First-principles data

HgLiFrSe$_{2}$ (I$\bar{4}$m2)
functional: PET-MAD-S 1.6 (machine-learned potential)
cell volume V: 302.8 Å³
number of formula units Z: 2

Ni$_{7}$Ca$_{3}$Si$_{2}$ (R$\bar{3}$m)
functional: DFT-PBEsol
cell volume (hexagonal axes, 36 atoms): 515.4 Å³

YLi$_{3}$Sb$_{2}$ (P$\bar{3}$m1)
functional: r2SCAN+rVV10
unit cell volume (Z = 1): 126.5 Å³
volume per atom: 21.08 Å³

Co$_{2}$Mo$_{2}$W (I4mm)
functional: EAM (force field)
conventional cell volume (10 atoms): 142.0 Å³
volume per atom: 14.20 Å³

AuNiHfSi$_{2}$ (I$\bar{4}$m2)
functional: DFT-HSE06
cell volume V: 150.8 Å³
number of formula units Z: 2
volume per atom: 15.08 Å³

pyrite-type ZnO$_{2}$
functional: PET-MAD-S 1.6 (machine-learned potential)
unit cell volume (Z = 4): 116.0 Å³

SnHgBa (P6$_{3}$/mmc)
functional: r2SCAN+rVV10
conventional cell volume: 200.2 Å³
number of atoms in the cell: 6

AlGaSb$_{2}$ (Cm)
functional: DFT (LDA)
cell volume V: 678.7 Å³
number of atoms in the cell: 24

μ-Fe$_{7}$Nb$_{6}$
functional: SevenNet-l3i5 (machine-learned potential)
conventional cell volume (hexagonal axes, 39 atoms): 555.2 Å³
volume per atom: 14.23 Å³

SnGaInCdP$_{4}$ (I$\bar{4}$)
functional: HSE06+D3
unit cell volume: 371.4 Å³
number of formula units Z: 2

1T-HfS$_{2}$
functional: r2SCAN+D3(BJ)-ATM
unit cell volume: 67.67 Å³
number of atoms in the cell: 3

AuI (P4$_{2}$/ncm)
functional: r2SCAN+D4
volume of the conventional unit cell (Z = 4): 262.7 Å³

Zr$_{3}$YN$_{4}$ (R$\bar{3}$m)
functional: DFT-r2SCAN
volume of the conventional unit cell (hexagonal axes, 24 atoms): 302.2 Å³
volume per atom: 12.59 Å³

In4Te3 (Pnnm)
functional: DFT (LDA)
cell volume (Z = 4): 842.0 Å³

Sn$_{4}$Pt$_{4}$HfLu$_{3}$ (P$\bar{4}$3m)
functional: DFT-r2SCAN
volume of the unit cell (Z = 1): 272.3 Å³
volume per atom: 22.69 Å³

Pt$_{5}$Mn$_{3}$ (P2/m)
functional: DFT-PBEsol
volume of the unit cell (8 atoms): 113.8 Å³